Computed values

Calculations on tetragonal ordered Ba₀.₂₅Sr₀.₇₅S [P4/mmm] with DD-r2SCANH yield a calculated band gap of 4.13 eV.

Calculations on ZrNiSiP [P4/nmm] with r²SCAN yield a site moments (Ni) of 0.28 μB.